First-principles data

Formula; Space group; Method; Result
Fe2GaB2; Cmmm; MACE-MPA-0 (machine-learned potential); "volume of the unit cell 89.81 Å³; number of formula units Z 2; volume per atom 8.981 Å³"
hexagonal CdTe; #186; PET-OMAD-S (machine-learned potential); volume of the unit cell (Z = 2) 137.1 Å³
Sr₂PbZrO₆; #225; SCAN; volume of the unit cell (Z = 4) 588.9 Å³
NaMn2As2; P4mm; DFT (r2SCAN); "volume of the unit cell 117.8 Å³; number of atoms in the cell 5"